- tetragonal La$_{2}$O$_{2}$Te(103) surface (I4/mmm, tetragonal), terminated by O over La$_{2}$Te: r2SCAN meta-GGA out-of-plane displacement of outer oxygen atoms (positive away from the slab centre) -0.10 Å